First-principles data

[r²SCAN+rVV10] Sb4As2Te2Se (P-3m1): cell volume (9 atoms) = 259.3 Å³